Computed values

At the r2SCAN level, Y3Cu7Al2 (No. 166) shows a compression modulus of 104 GPa.